First-principles data

* ScInF6 (R-3): r2SCAN+rVV10 net magnetic moment per formula unit 0.00 μB